DFT results

Calculations on PdCrS4 [P2/m] with PBEsol+SOC (remark: another spin order may be lower) yield a magnetic moment of 2.35 μB per formula unit.

Calculations on Ga$_{4}$Ti$_{7}$O$_{16}$ (gallium titanium oxide) [R$\bar{3}$m] with r²SCAN (remark: the magnetic order is undecided) yield a magnetic moment of 1.03 μB per formula unit.

Calculations on YIn intermetallic [P4/mmm] with r²SCAN yield a net magnetic moment of 0.00 μB per formula unit.

Calculations on La$_{8}$TiIr$_{24}$Al$_{15}$ intermetallic [Cmm2] with r²SCAN yield a total magnetic moment of 0.00 μB/formula unit.

Calculations on LiPbNiF$_{6}$ (lithium lead nickel fluoride) [P$\bar{3}$1c] with r²SCAN (remark: another spin order may be lower) yield a magnetic moment per formula unit of 1.18 μB.

With rev-vdW-DF2, we obtain for copper(II) selenide [Cmcm] a magnetic moment per formula unit of 0.00 μB.

Calculations on MnFe6PtN2 [I4/mmm] with r²SCAN yield a magnetic moment of 20.5 μB per formula unit.

With r2SCAN+rVV10, we obtain for ThTeBr2 [Cmc21] a magnetic moment of 0.00 μB per formula unit.

With HSE, we obtain for zinc tin nitride [P3m1] a total magnetic moment of 0.00 μB per formula unit.

With r2SCAN+D4, we obtain for Hg$_{3}$F$_{2}$ (mercury fluoride) [Cmce] a total spin moment of 0.00 μB per formula unit.

With r2SCAN+rVV10, we obtain for LaCoH$_{5}$ (lanthanum cobalt hydride) [Immm] a magnetic moment per formula unit of 0.00 μB.

Calculations on CaPtN (calcium platinum nitride) [P$\bar{6}$m2] with r2SCAN+rVV10 yield a total magnetic moment of 0.00 μB/formula unit.